Calculated properties

Calculations on TaMnRuSn [F-43m, cubic] with DFT-r2SCAN yield an E above hull of 93 meV per atom, an E_coh of 5.36 eV/atom, a volumetric mass density of 12.48 g/cc and a heat of formation with spin-orbit effects included of -0.172 eV/atom. With DFT-PBEsol, we obtain for CoRh3 [Pm-3m, cubic] a ħω_p (majority spin) of 4.9 eV, a majority-spin DOS at EF of 0.80 per eV per atom, a majority-spin electron–phonon coupling constant λ of 0.37, an electron–phonon transport coupling constant λtr for majority-spin carriers of 0.46, a spin-resolved plasma frequency (minority channel) of 5.5 eV and a minority-spin density of states at the Fermi level of 0.68 per eV per atom. Calculations on CuCd2GaSe4 [I-42m] with DFT-r2SCAN yield a fixed-lattice dE_CBM/dT at 300 K of -0.08 meV/K, a zero-point renormalization of the conduction band minimum at fixed lattice parameters of -14 meV and a phonon-induced CBM shift at T = 300 K in a fixed cell of -33 meV. Calculations on AuPSe [Pca2_1, orthorhombic] with r2SCAN+rVV10 yield an E above hull of 61 meV per atom, an E_coh of 3.40 eV/atom, a volumetric mass density of 7.70 g/cc and a heat of formation with spin-orbit effects included of -0.055 eV/atom. Calculations on Na3AgO2 [Ibam, orthorhombic] (at 300 K) with DFT-r2SCAN yield an a-axis phonon thermal conductivity κph of 4.7 W m⁻¹ K⁻¹, a b-axis lattice thermal conductivity of 3.6 W m⁻¹ K⁻¹ and a lattice thermal conductivity along the c axis of 4.8 W m⁻¹ K⁻¹. With DFT-HSE06, we obtain for KYMnWO6 [P2_1, monoclinic] a calculated smallest valence-to-conduction band separation at the same k-point of 3.67 eV, a volumetric mass density of 5.68 g/cc and a signed distance to the hull of all other phases (positive above) of 33 meV per atom. With DFT-r2SCAN, we obtain for FeNiPdPt [I-4m2, tetragonal] an electric field gradient Vzz at Pd of 3.30 ×10²¹ V/m², an EFG asymmetry (Pd) of 0.00, an absolute value of eQV_zz/h at the palladium nucleus of 52.6 MHz and a highest zero-field quadrupole resonance frequency of the Pd nuclei of 15.8 MHz. With the study of a defect in DD-RSH-CAM (with r2SCAN's lattice and size correction), we obtain for an interstitial hydrogen atom (H_i) in CuAlI4 [I-4, tetragonal] a depth of the defect donor level below the conduction band edge (DD-RSH-CAM functional) of 3.02 eV, a defect acceptor level above the VBM (DD-RSH-CAM) of 2.58 eV, a min(ET − EV, EC − ET) for the deepest defect level in DD-RSH-CAM of 2.58 eV and a DD-RSH-CAM formation energy of H_i⁺ at the VBM referenced to H2 gas of 0.00 eV. With r2SCAN+rVV10 with HSE06 band edges, we obtain for P6_3/mmc Ti(10-10)/P2_1/c ZrO2(11-1), coincidence cell 3 (remark: this method failed a lab check: a barrier's change between two metals on one substrate) an Ec − EF at the interface of 1.06 eV and an EF − Ev at the interface of 4.14 eV. Calculations on La6SbBi5 [C2/m, monoclinic] (+1.5% uniaxial strain along [100], other dimensions held) with DFT-PBEsol yield an electronic DOS in a window of about ±0.4 eV centered on the Fermi energy of 0.212 states/eV per atom, a total energy per atom referenced to zero strain of 2.106 meV per atom and a longitudinal stress in uniaxial tension (+) or compression (−) of 1.304 GPa. Calculations on a (11-3) slab of MgNi3P2 [C2/m, monoclinic] (no spin) with DFT-r2SCAN yield a γ_surf of 1.2 J/m2. With DFT-r2SCAN, we obtain for ScPdZn [P-62m, hexagonal] a shear modulus of elasticity of 24 GPa and a Young's modulus E of 66 GPa. Calculations on Se substituting for Te (next to 3 Cd and 1 Zn) in Cd5ZnTe6 [I222] (1 in 12) with vdW-DF yield a calculated energy separation between the highest filled and lowest empty states of 0.092 eV. In experiments on unstrained AgGaS2 (chalcopyrite, I-42d), the refractive index is 2.32. Calculations on chalcopyrite AgGaS2 [I-42d] (+3.6% biaxial strain in the (100) plane) with WC yield an onset of the high-absorption region (α ≥ 10/μm) of 2.317 eV, a R(589 nm) of 26.76 %, a refractive index at 589 nm of 3.103, an imaginary part of the refractive index at 589 nm of 0.336, a refractive index at 193 nm of 2.232 and an imaginary part of the refractive index at 193 nm of 1.895. With r2SCAN+rVV10, we obtain for K2SnP2 [Ibam, orthorhombic] a normalized first moment of the occupied P 3p projected density of states about the VBM of -1.52 eV. With r2SCAN+rVV10, we obtain for the Fm-3m Au(110)/P-4m2 AlInAs2(100) [zincblende (110)] interface (remark: this method failed a lab check: work of separation) a work of interfacial separation of 1.46 J/m2.